Within r2SCAN, the (0001) facet of Tb2Co2I in P63/mmc (top layer half a plane of I, then Tb) is found to have a work function of 3.51 eV. Within PBEsol, WPO4 in Amm2 is found to have a density of states within about 0.4 eV of the Fermi level of 0.315 states/eV per atom, a shear modulus (Hill average) of 45.89 GPa, a Young's modulus (Hill average) of 123.6 GPa, a highest zone-centre vibration of the computed cell of 999.2 cm⁻¹, a Poisson's ratio (Hill average) of 0.347 and a longitudinal speed of sound in a polycrystal of 6.277 km/s. MgHf2C in P63/mmc was studied in r2SCAN, where its quadrupole coupling size (Hf) equals 1159 MHz, its highest NQR line (Hf) equals 248 MHz, its field gradient Vzz (C) equals 0.26 ×10²¹ V/m² and its field gradient's asymmetry (C) equals 0.00. Within r2SCAN, CaBe2Ge2 in P4/nmm is found to have a states at the Fermi level of 0.14 per eV per atom. MnAl6Sn2 in P-62m was studied in LDA, where its volume equals 17.6 Å³/atom. Within r2SCAN, Zr6AuIn in P4/mmm is found to have a computed band gap with spin-orbit coupling of 0.00 eV. Within r2SCAN+rVV10, FeIn2Te3Se in P1 is found to have a distance to the next valence band of its spin of 0.44 eV. V6CrCo in Pm-3 was studied in r2SCAN, where its shear modulus equals 88.5 GPa, its Young's modulus equals 231 GPa, its Poisson ratio equals 0.30, its density equals 6.84 g/cm³, its hydrostatic bulk modulus equals 196 GPa and its universal anisotropy index equals 0.27.